DFT results

compound  symmetry  case  theory  remark  result
IBr  #14  at 3 GPa  rVV10  -  lowest optical phonon at the zone centre (negative if imaginary) 27.00 cm⁻¹
Ga₃AlAs₂Sb₂  #156  -  PBEsol  -  lowest optical phonon at the zone centre (negative if imaginary) 36.01 cm⁻¹
TiZnGa  #187  -  SevenNet-l3i5 (machine-learned potential)  -  lowest optical phonon at the zone centre (negative if imaginary) 111.5 cm⁻¹
FeMn₃B₂  #42  +1% biaxial strain in the (001) plane  r²SCAN  -  lowest optical phonon at the zone centre (negative if imaginary) 253.1 cm⁻¹
Zr₃C  #71  -  PBEsol  -  lowest optical phonon at the zone centre (negative if imaginary) 143.0 cm⁻¹
LaMnTiGe₂  #119  -  MACE-MPA-0 (machine-learned potential)  -  lowest optical phonon at the zone centre (negative if imaginary) 107.0 cm⁻¹
CaCdGa₃  #119  -  r²SCAN  doubtful  lowest optical phonon at the zone centre (negative if imaginary) 59.30 cm⁻¹
CdMg₂Zn₂Se₅  #160  -  PBEsol  -  lowest optical phonon at the zone centre (negative if imaginary) 24.99 cm⁻¹
NbCrN  P4/nmm  +2% uniaxial strain along [001]  MACE-MPA-0 (machine-learned potential)  -  lowest optical phonon at the zone centre (negative if imaginary) 119.3 cm⁻¹
full-Heusler MnCo₂Ge  -  -  r²SCAN  -  lowest optical phonon at the zone centre (negative if imaginary) 222.7 cm⁻¹
CaMg₂H₆  #123  +0.8% biaxial strain in the (110) plane  LDA  -  lowest optical phonon at the zone centre (negative if imaginary) 155.8 cm⁻¹; mean electronic relative permittivity 4.149; long-wavelength refractive index (mean over directions) 2.037
Y2RuSi  Amm2  -  PBEsol  -  lowest optical phonon at the zone centre (negative if imaginary) 96.55 cm⁻¹
R-phase BiFeO₃  -  -  PBEsol0  -  lowest optical phonon at the zone centre (negative if imaginary) 82.25 cm⁻¹
IrCuAl₂  #186  -  HSE06  -  lowest optical phonon at the zone centre (negative if imaginary) 62.05 cm⁻¹
Cu₂Ag₂Zn  #139  on the lattice of Pd2Ag2Zn  r²SCAN  -  lowest optical phonon at the zone centre (negative if imaginary) 67.89 cm⁻¹
ZrAl3-type Pd3In  I4/mmm  +1% uniaxial strain along [001]  r²SCAN  -  lowest optical phonon at the zone centre (negative if imaginary) 98.01 cm⁻¹